zinc-blende ZnS (F-43m): calculated and measured properties

Heat capacity at 300 K
- measured: 46.02 J/(mol K) (heat capacity, sphalerite, 298 K)
- measured: 46.12 J/(mol K) (heat capacity, sphalerite)
- measured: 46.1 J/(mol K) (heat capacity, zincblende, 300 K)
- calculated, first-order quasi-harmonic phonons in HSE06 (with r2SCAN's k-mesh correction): 45.4 J/(K mol ZnS)
- calculated, r2SCAN, quasi-harmonic to first order, at constant pressure, with the electrons' part, if any: 45.2 J/(K mol ZnS)
- calculated, PBEsol, quasi-harmonic to first order, at constant pressure, with the electrons' part, if any: 45.2 J/(K mol ZnS)
- calculated, PET-OMAD-S (machine-learned potential): 45.22 J/(K mol ZnS)
- calculated, DFT-r2SCAN: 45.2 J/(K mol ZnS)
- calculated, DFT-PBEsol: 45.18 J/(K mol ZnS)
- calculated, DFT (LDA): 44.76 J/(K mol ZnS)
- calculated, DFT-PBE: 45.6 J/(K mol ZnS)
- calculated, r2SCAN+rVV10, quasi-harmonic to first order, at constant pressure, with the electrons' part, if any: 45.2 J/(K mol ZnS)